Compound	Space group	Case	Functional	Result
Au1 Ba1 Zn11	C2/m	-	r2SCAN meta-GGA	free-carrier plasma frequency 5.18 eV; vF,rms 7.36 ×10⁵ m/s; ρ0λ product 14.7 ×10⁻¹⁶ Ω m²; minimum plasma frequency 4.08 eV; maximum plasma frequency 6.30 eV; ρλ product along the best axis 11.0 ×10⁻¹⁶ Ω m²
HP-LaPtSn	-	-	PBEsol with spin–orbit coupling	(1/ρ)(dρ/dT) at 300 K 0.34 % per K; electrical resistivity at 77 K 11 μΩ-cm; electrical resistivity ρ at 300 K of a 8 nm wire oriented along the most favourable of the three axes 43 μΩ-cm; 300 K current-weighted mean free path of conduction electrons 10 nm; τ_Drude (300 K) 22 fs; electronic contribution to the thermal conductivity at 300 K (Wiedemann–Franz law) 14 W/(m K)
As2 Br1 Gd5 O10	C2/m	-	r2SCAN meta-GGA	ΔE_hull 0.0 meV atom⁻¹; cohesion energy 6.13 eV atom⁻¹; density ρ 7.16 g cm⁻³
orthorhombic perovskite CaTiO3 (1 0 0) surface	-	terminated by 2 O, with Ca beneath, from the bulk band edges	r2SCAN meta-GGA	E_vac − E_VBM 6.83 eV
As1 B1 Ga1 P1	R3m	+1.2% isotropic strain within the (0001) plane	HSE06 hybrid DFT	lattice strain perpendicular to the (0001) planes -0.392 %
wurtzite-stannite Ag2HgSnSe4 (2 3 0) surface	-	-	r2SCAN+rVV10	surface energy σ 0.34 J m-2
NaCl-type HfC	-	-	the bands' velocities (r2SCAN, with PBEsol's spin-orbit correction)	Drude plasma energy at the r2SCAN level, with any correction for the spin-orbit interaction 3.38 eV
Tl4Sb2S5	Cm	-	r2SCAN+rVV10	energy separation ΔE to the next valence band 0.21 eV